## InSbTe2 in P4/mmm
r2SCAN+rVV10 results
conventional cell volume: 121.4 Å³
number of atoms in the cell: 4
volume per atom: 30.36 Å³

## α-cristobalite silicon(IV) oxide in P41212
r2SCAN+SOC results
conventional cell volume: 172.1 Å³
number of formula units Z: 4

## La3BiO6 in P21/m
DFT (r2SCAN) results
conventional cell volume: 324.6 Å³
number of formula units Z: 2

## Hf3InN4 (hafnium indium nitride) in Pm-3m
DFT (PBE) results
conventional cell volume (8 atoms): 97.73 Å³

## ScAu2Zn in Fm-3m
mBEEF results
conventional cell volume: 275.2 Å³
number of formula units Z: 4

## bct indium metal
SevenNet-0 (machine-learned potential) results
remark: doubtful: it relaxed to a cell whose proportions differ from the given one's by over 8%
conventional cell volume (2 atoms): 55.32 Å³

## Sr3Bi2O in Pbam
DFT (r2SCAN) results
conventional cell volume (Z = 4): 744.7 Å³

## Lu6MnCo9Si2 (lutetium manganese cobalt silicide) in P-3m1
DFT (r2SCAN) results
conventional cell volume (18 atoms): 265.9 Å³